Compound & Symmetry & Functional & Result \\
\hline
BaLu2Zr & P-6m2 & PBEsol & volume of the unit cell 120.8 Å³; number of atoms in the cell 4; volume per atom 30.21 Å³ \\
MgPdInSb3 & P21 & r2SCAN+rVV10 & volume of the unit cell 300.5 Å³; number of formula units Z 2 \\
MgSc$_{2}$ZrO & P4/mmm & LDA & volume of the unit cell (Z = 1) 84.80 Å³; volume per atom 16.96 Å³ \\
Mg$_{2}$PtAuSb$_{2}$ & P$\bar{4}$m2 & r2SCAN & volume of the unit cell 129.5 Å³; number of formula units Z 1; volume per atom 21.58 Å³ \\
Rb$_{3}$PuV$_{2}$O$_{8}$ & P$\bar{3}$m1 & r2SCAN & volume of the unit cell (Z = 1) 251.4 Å³ \\
Ti2VAl & Fm-3m & r2SCAN & volume of the unit cell (Z = 4) 255.8 Å³ \\
Rb$_{2}$MoI$_{4}$Br$_{2}$ & I4/mmm & PBEsol & volume of the unit cell (18 atoms) 655.5 Å³ \\
CsLiNb$_{2}$O$_{6}$ & R3m & MACE-MPA-0 (machine-learned potential) & volume of the unit cell (hexagonal axes) 433.1 Å³; number of formula units Z 3 \\
Ni9Pt2Co & P4/mmm & PBE & volume of the unit cell 141.3 Å³; number of formula units Z 1 \\
CuZn$_{2}$GaO$_{4}$ & P$\bar{3}$m1 & r2SCAN & volume of the unit cell 91.60 Å³; number of atoms in the cell 8 \\
SiH$_{2}$Br$_{2}$ & C2/c & r2SCAN+D3(BJ)-ATM & volume of the unit cell 901.1 Å³; number of formula units Z 8; volume per atom 22.53 Å³ \\
Sc$_{4}$SnGeSe$_{2}$ & P2/m & r2SCAN & volume of the unit cell 176.5 Å³; number of atoms in the cell 8; volume per atom 22.06 Å³ \\
LaIrSe & P4/nmm & r2SCAN & volume of the unit cell 144.5 Å³; number of atoms in the cell 6 \\
Ti$_{3}$Mo$_{2}$Cu & P4/mmm & PBEsol & volume of the unit cell 89.60 Å³; number of atoms in the cell 6 \\
La$_{2}$Ti$_{2}$O$_{7}$ pyrochlore & - & PET-OMat-S (machine-learned potential) & volume of the unit cell 1154 Å³; number of atoms in the cell 88; volume per atom 13.11 Å³ \\
Hf$_{6}$CuAg$_{5}$ & Cmm2 & HSE06 & volume of the unit cell (Z = 2) 461.2 Å³; volume per atom 19.21 Å³ \\
Mg$_{3}$Sc$_{2}$O$_{6}$ & R3m & HSE06 & volume of the unit cell (hexagonal axes) 401.0 Å³; number of formula units Z 3 \\
BaRhSn$_{3}$ & I4mm & r2SCAN & volume of the unit cell 266.0 Å³; number of atoms in the cell 10 \\
ZrAsSe & Immm & HSE06 & volume of the unit cell 243.3 Å³; number of formula units Z 4 \\
HfMoO$_{5}$ & Pm & PBE & volume of the unit cell 97.48 Å³; number of formula units Z 1; volume per atom 13.93 Å³ \\
Ge$_{13}$Si$_{3}$ & Cm & PBEsol & volume of the unit cell (32 atoms) 714.7 Å³ \\
HgTe & P42/mnm & HSE06 & volume of the unit cell (Z = 4) 298.9 Å³ \\
K$_{2}$TiWO$_{6}$ & P4/mmm & SevenNet-0 (machine-learned potential) & volume of the unit cell (10 atoms) 126.5 Å³ \\
Ga$_{4}$AlP$_{4}$As & Imm2 & GFN1-xTB (tight binding) & volume of the unit cell 448.6 Å³; number of atoms in the cell 20 \\